With GGA-PBE, we obtain for CuAu-ordered Ga2PAs in P-4m2 a unit cell volume of 89.76 Å³ and a number of formula units Z of 1.
With SevenNet-0 (machine-learned potential), we obtain for YSc₃AlN₅ in No. 8 a unit cell volume of 233.6 Å³, a number of atoms in the cell of 20 and a volume per atom of 11.68 Å³.
Calculations on ordered ZrTe₀.₇₅Se₀.₂₅ in No. 6 with GGA-PBEsol yield a volume of the unit cell (8 atoms) of 182.3 Å³ and a volume per atom of 22.79 Å³.
With GGA-PBEsol, we obtain for BAl₄PSb₄ in No. 8 a cell volume (Z = 2) of 503.0 Å³.
With r²SCAN, we obtain for KSrPdSb in No. 40 a unit cell volume (16 atoms) of 480.3 Å³.
With r²SCAN, we obtain for Co4Ni3Sn7 in P6/mmm a cell volume V of 705.2 Å³, a number of atoms in the cell of 42 and a volume per atom of 16.79 Å³.
With vdW-DF-cx, we obtain for HfSnO₃ in No. 148 a cell volume V (hexagonal axes, 30 atoms) of 509.4 Å³ and a volume per atom of 16.98 Å³.
Calculations on Sr4Te3Se in Pm-3m with SevenNet-l3i5 (machine-learned potential) yield a unit cell volume of 290.9 Å³ and a number of formula units Z of 1.
Calculations on Sc5BS4 in I4/m with r²SCAN yield a cell volume (Z = 2) of 345.6 Å³.
Calculations on ScTiN2 in P4/mmm with PET-OMat-S (machine-learned potential) yield a unit cell volume (4 atoms) of 41.92 Å³.
Calculations on ordered WS₀.₂₅Se₁.₇₅ in No. 156 with rVV10 yield a unit-cell volume (12 atoms) of 252.8 Å³ and a volume per atom of 21.07 Å³.
With r2SCAN+rVV10, we obtain for La₃Tl in No. 221 a conventional cell volume (4 atoms) of 127.6 Å³ and a volume per atom of 31.90 Å³.
With GGA-PBEsol, we obtain for BeCdSi₂P₄ in No. 82 a volume of the unit cell of 297.8 Å³ and a number of atoms in the cell of 16.
With GAM, we obtain for Ba₆SbP₅ in No. 157 a unit cell volume of 433.4 Å³ and a number of formula units Z of 1.
Calculations on Cs2CuH4 in I4/mmm with SevenNet-0 (machine-learned potential) (remark: doubtful: it relaxed to a cell whose proportions differ from the given one's by over 8%) yield a conventional cell volume of 351.8 Å³ and a number of atoms in the cell of 14.
With GGA-PBEsol, we obtain for Pb5Ge2Si3 in R3m a volume of the conventional unit cell (hexagonal axes, 30 atoms) of 829.6 Å³.